Calculations on CdNa₂O₄Sn in P2/m with r2SCAN with spin–orbit coupling yield a magnitude of the valence-band spin splitting of 0.00 meV, a valence-band spin-splitting strength αv of 0.00 eV Å, a CB spin splitting of 0.00 meV and a k-linear conduction-band spin-splitting coefficient of 0.00 eV Å.

Calculations on BeCl₄InRb in P2₁/m with r2SCAN with spin–orbit coupling yield a magnitude of the valence-band spin splitting of 0.00 meV, a valence-band spin-splitting strength αv of 0.00 eV Å, a CB spin splitting of 0.00 meV and a k-linear conduction-band spin-splitting coefficient of 0.00 eV Å.

Calculations on C₁₁H₁₀N₄O₃ in P1̄ with r2SCAN with spin–orbit coupling yield a magnitude of the valence-band spin splitting of 0.00 meV, a valence-band spin-splitting strength αv of 0.00 eV Å, a CB spin splitting of 0.00 meV and a k-linear conduction-band spin-splitting coefficient of 0.00 eV Å.

With r2SCAN with spin–orbit coupling, we obtain for V2CoIrGe2 in Pm a magnitude of the valence-band spin splitting of 0.00 meV and a CB spin splitting of 0.00 meV.

With r2SCAN with spin–orbit coupling, we obtain for K2ZnH4 in Pnma a magnitude of the valence-band spin splitting of 0.00 meV, a valence-band spin-splitting strength αv of 0.00 eV Å, a CB spin splitting of 0.00 meV and a k-linear conduction-band spin-splitting coefficient of 0.00 eV Å.

Calculations on SrPH in P21/m with r2SCAN with spin–orbit coupling yield a magnitude of the valence-band spin splitting of 0.00 meV, a valence-band spin-splitting strength αv of 0.00 eV Å, a CB spin splitting of 0.00 meV and a k-linear conduction-band spin-splitting coefficient of 0.00 eV Å.

With r2SCAN with spin–orbit coupling, we obtain for Fr2TlGaCl6 in Fm-3m a magnitude of the valence-band spin splitting of 0.00 meV, a valence-band spin-splitting strength αv of 0.00 eV Å, a CB spin splitting of 0.00 meV and a k-linear conduction-band spin-splitting coefficient of 0.00 eV Å.

Calculations on K₃O₁₀S₂V in P2₁ with r2SCAN with spin–orbit coupling yield a magnitude of the valence-band spin splitting of 0.00 meV and a CB spin splitting of 3 meV.

With r2SCAN with spin–orbit coupling, we obtain for O₄Pb₂Pt in Pbam a magnitude of the valence-band spin splitting of 0.00 meV, a valence-band spin-splitting strength αv of 0.00 eV Å, a CB spin splitting of 0.00 meV and a k-linear conduction-band spin-splitting coefficient of 0.00 eV Å.

With r2SCAN with spin–orbit coupling, we obtain for C17H10N4O5 in C2/c a magnitude of the valence-band spin splitting of 0.00 meV, a valence-band spin-splitting strength αv of 0.00 eV Å, a CB spin splitting of 0.00 meV and a k-linear conduction-band spin-splitting coefficient of 0.00 eV Å.

With r2SCAN with spin–orbit coupling, we obtain for bixbyite Ga₂O₃ a magnitude of the valence-band spin splitting of 0.00 meV, a valence-band spin-splitting strength αv of 0.00 eV Å, a CB spin splitting of 0.00 meV and a k-linear conduction-band spin-splitting coefficient of 0.00 eV Å.

With r2SCAN with spin–orbit coupling, we obtain for AsLuP₄ in P2₁/m a magnitude of the valence-band spin splitting of 0.00 meV, a valence-band spin-splitting strength αv of 0.00 eV Å, a CB spin splitting of 0.00 meV and a k-linear conduction-band spin-splitting coefficient of 0.00 eV Å.

With r2SCAN with spin–orbit coupling, we obtain for Ra(OH)Br·2H₂O in P4/nmm a magnitude of the valence-band spin splitting of 0.00 meV, a valence-band spin-splitting strength αv of 0.00 eV Å, a CB spin splitting of 0.00 meV and a k-linear conduction-band spin-splitting coefficient of 0.00 eV Å.

With r2SCAN with spin–orbit coupling, we obtain for C₁₅H₂₂O₂ in P2₁ a magnitude of the valence-band spin splitting of 0.00 meV and a CB spin splitting of 0.00 meV.

With r2SCAN with spin–orbit coupling, we obtain for C₆H₁₃NO₃ in P1̄ a magnitude of the valence-band spin splitting of 0.00 meV, a valence-band spin-splitting strength αv of 0.00 eV Å, a CB spin splitting of 0.00 meV and a k-linear conduction-band spin-splitting coefficient of 0.00 eV Å.

With r2SCAN with spin–orbit coupling, we obtain for C3H11IN2 in P21/c a magnitude of the valence-band spin splitting of 0.00 meV, a valence-band spin-splitting strength αv of 0.00 eV Å, a CB spin splitting of 0.00 meV and a k-linear conduction-band spin-splitting coefficient of 0.00 eV Å.

With r2SCAN with spin–orbit coupling, we obtain for ScPS4 in P-1 a magnitude of the valence-band spin splitting of 0.00 meV, a valence-band spin-splitting strength αv of 0.00 eV Å, a CB spin splitting of 0.00 meV and a k-linear conduction-band spin-splitting coefficient of 0.00 eV Å.

Calculations on C10H6BrNO2 in P-1 with r2SCAN with spin–orbit coupling yield a magnitude of the valence-band spin splitting of 0.00 meV, a valence-band spin-splitting strength αv of 0.00 eV Å, a CB spin splitting of 0.00 meV and a k-linear conduction-band spin-splitting coefficient of 0.00 eV Å.

Calculations on Co₂Ge₂NbV in Pm with r2SCAN with spin–orbit coupling yield a magnitude of the valence-band spin splitting of 0.00 meV and a CB spin splitting of 0.00 meV.

Calculations on BCaO₅Ta in C2/c with r2SCAN with spin–orbit coupling yield a magnitude of the valence-band spin splitting of 0.00 meV, a valence-band spin-splitting strength αv of 0.00 eV Å, a CB spin splitting of 0.00 meV and a k-linear conduction-band spin-splitting coefficient of 0.00 eV Å.

With r2SCAN with spin–orbit coupling, we obtain for ordered Mg₀.₅Cd₀.₅Br₂ in R3̄m a magnitude of the valence-band spin splitting of 0.00 meV, a valence-band spin-splitting strength αv of 0.00 eV Å, a CB spin splitting of 0.00 meV and a k-linear conduction-band spin-splitting coefficient of 0.00 eV Å.

With r2SCAN with spin–orbit coupling, we obtain for C₁₆H₁₆N₂O₂ in P1̄ a magnitude of the valence-band spin splitting of 0.00 meV, a valence-band spin-splitting strength αv of 0.00 eV Å, a CB spin splitting of 0.00 meV and a k-linear conduction-band spin-splitting coefficient of 0.00 eV Å.

Calculations on CdS in R3m with r2SCAN with spin–orbit coupling yield a magnitude of the valence-band spin splitting of 0.00 meV and a CB spin splitting of 0.00 meV.

With r2SCAN with spin–orbit coupling, we obtain for C₁₀H₁₀F₂O₆ in P1̄ a magnitude of the valence-band spin splitting of 0.00 meV, a valence-band spin-splitting strength αv of 0.00 eV Å, a CB spin splitting of 0.00 meV and a k-linear conduction-band spin-splitting coefficient of 0.00 eV Å.